Calculated properties

* Mo₂InC in P6₃/mmc: PBEsol+DMFT linear specific heat coefficient γ 6.424 mJ/(mol K²)
* YRhPtSi₂ in P4/nmm: r2SCAN energy above hull (E_hull) 0.0 meV atom⁻¹, crystal binding energy relative to isolated atoms 6.12 eV/atom, electronic density of states at the Fermi level N(E_F) 0.30 per eV per atom, Sommerfeld constant without mass enhancement 3.50 mJ/(mol K²), mass density 8.79 g/cm3, formation energy with SOC -1.199 eV/atom
* Hf₂CuP in P2₁/m: r2SCAN energy above hull (E_hull) 0.0 meV atom⁻¹, crystal binding energy relative to isolated atoms 5.87 eV/atom, electronic density of states at the Fermi level N(E_F) 0.51 per eV per atom, Sommerfeld constant without mass enhancement 4.76 mJ/(mol K²), mass density 11.42 g/cm3, formation energy with SOC -0.865 eV/atom
* Ba₃Mn₂ScO₉ in P-3m1: r2SCAN+U energy above hull (E_hull) 63 meV atom⁻¹, electronic density of states at the Fermi level N(E_F) 0.30 per eV per atom, Sommerfeld constant without mass enhancement 10.8 mJ/(mol K²), mass density 6.17 g/cm3